Simulation summary

compound; symmetry; functional; remark; result
LuCo₂Si₂; I4/mmm, tetragonal; r²SCAN; -; volume of the conventional unit cell (Z = 2) 139.0 Å³
InB₂NSb₂; Cm, monoclinic; HSE03; -; volume of the conventional unit cell (12 atoms) 220.4 Å³
TlI; F4̄3m, cubic; r2SCAN+rVV10; -; volume of the conventional unit cell (Z = 4) 473.2 Å³
Al₂PAs; Pm, monoclinic; PBE; -; "volume of the conventional unit cell 265.8 Å³; number of formula units Z 3"
WRu₄Ga₃; R3̄m, rhombohedral; r²SCAN; -; volume of the conventional unit cell (hexagonal axes, Z = 3) 332.4 Å³
Ti₄NbMoSi₂; Pm, monoclinic; r²SCAN; -; volume of the conventional unit cell (8 atoms) 123.4 Å³
alpha-ThSi2-type LaSi₂; -; GAM; doubtful: it relaxed to a cell whose proportions differ from the given one's by over 8%; "volume of the conventional unit cell 236.4 Å³; number of formula units Z 4"
PtSn₂Se₆; R3̄, rhombohedral; LDA; -; volume of the conventional unit cell (hexagonal axes, Z = 3) 619.5 Å³